Simulation summary

## Mg2PdAu6 intermetallic [C2/m]
r2SCAN results
calculated band gap with spin-orbit coupling: 0.00 eV

## La5Si2Sb [I4/mcm]
r2SCAN results
calculated band gap with spin-orbit coupling: 0.00 eV

## NbPdAu intermetallic [I4mm]
r2SCAN results
calculated band gap with spin-orbit coupling: 0.00 eV

## CsCdBi intermetallic [P4/nmm]
HSE06 results
calculated band gap with spin-orbit coupling: 0.00 eV

## CoFeSb4O12 [Cmmm]
HSE06 results
calculated band gap with spin-orbit coupling: 0.49 eV

## Sc3InO2 (scandium indium oxide) [Pmmn]
HSE06 results
calculated band gap with spin-orbit coupling: 0.00 eV

## La6Bi2Te3S [C2/m]
r2SCAN+rVV10 results
calculated band gap with spin-orbit coupling: 0.00 eV

## CdGeP0.5As1.5 [I-42d], disordered solid solution
HSE06 results
calculated band gap with spin-orbit coupling: 0.77 eV
calculated gap bowing: 0.13 eV